Formula	Symmetry	Method	Remark	Result
UI3Cl	C2/m	r²SCAN+rVV10	-	net moment 2.0 μB per formula unit
Y₄LiSi₃	No. 140	DFT (r2SCAN)	-	magnetic moment per formula unit 0.00 μB
TiCrCN	No. 47	DFT (PBE)	-	total magnetic moment 0.00 μB per formula unit
MgPd8	I4/mmm	DFT (r2SCAN)	-	magnetic moment 0.00 μB/formula unit
MgHf2RhPd2Sb3	P3m1	DFT (r2SCAN)	-	net magnetic moment 0.00 μB/formula unit
RuCo₃Ta₂	No. 194	DFT (r2SCAN)	-	total spin moment 0.00 μB per formula unit
HfTiTe3	P21/m	r²SCAN+rVV10	-	magnetic moment 0.00 μB/formula unit
HfZnTeO₆	No. 146	r²SCANh	-	total magnetic moment 0.00 μB per formula unit
AuTi₂C MAX phase	-	DFT (r2SCAN)	-	net magnetic moment 0.00 μB per formula unit
HgC₄F₆	No. 2	rev-vdW-DF2	-	magnetic moment 0.00 μB/formula unit
Au₃K₂	No. 166	DFT (r2SCAN)	-	total spin moment 0.00 μB/formula unit
MoV₆Se₁₄	No. 176	r²SCAN+D4	-	total magnetic moment 0.00 μB per formula unit
SrFe₂IrO₈	No. 2	r²SCAN+U	-	total spin moment 0.00 μB per formula unit
MoReTa₂Se₈	No. 156	vdW-DF-cx	-	total spin moment per formula unit 0.36 μB
Mo₄TaCo₃N₈	No. 194	DFT (r2SCAN)	-	net magnetic moment per formula unit 0.00 μB
Ru₅NiCo₂	No. 139	DFT (r2SCAN)	another spin order may be lower	net moment 3.56 μB/formula unit